orthorhombic mercury cadmium selenide HgCd3Se4 (Pmn2_1), Cd-site In, site 4b at 0.25 0.67 0.0, in the growth that favours it most by r2SCAN+rVV10 with HSE06 band edges => formation energy at the VBM for charge state +1 -0.97 eV, formation energy at the VBM for charge state 0 0.16 eV
(1 0 0)-oriented orthorhombic calcium aluminum phosphide Ca3AlP3 surface (Pnma), P termination above Ca by DFT-r2SCAN => specific surface energy 0.59 J/m^2
tetragonal rubidium thallium tantalum oxide Rb2TlTaO4 (I-4) by DFT-r2SCAN => E_hull 71 meV per atom, cohesive energy E_c 5.02 eV/atom, density 5.80 g cm⁻³, spin-orbit-corrected formation energy per atom -2.137 eV/atom
cubic Cr3Pt intermetallic (Pm-3n) by DFT-r2SCAN => calculated band gap 0.00 eV
hexagonal lanthanum silicide La3Si5 (P-62c) by DFT-r2SCAN => La 5d projected DOS at the Fermi level (states/eV per La atom) 0.49, La 4f projected DOS at the Fermi level (states/eV per La atom) 0.067, Si 3p projected DOS at the Fermi level (states/eV per Si atom) 0.17
FeSi-type OsSi (P213) by HSE06+SOC => 600 K thermoelectric power (TEP) without doping 169 μV K⁻¹, 900 K thermoelectric power (TEP) without doping 110 μV K⁻¹
trigonal As2MgO6 (P-31m) by DFT-PBEsol => average volume per atom 10.2 Å^3/atom
tetragonal CaMgZn2In intermetallic (I-4m2) by HSE03 => frequency of the lowest Γ-point optical mode (negative values denote imaginary frequencies) 89.77 cm-1